In2GaAlAs4 in Fmm2 by vdW-DF → unit cell volume 1804 Å³, number of atoms in the cell 64, volume per atom 28.18 Å³